First-principles data

Q: What does r2SCAN give for cubic H8N8NaO12Rh (space group Fm-3, cubic)?
A: The cell volume (Z = 4) is 1160 Å³ and the volume per atom is 9.670 Å³.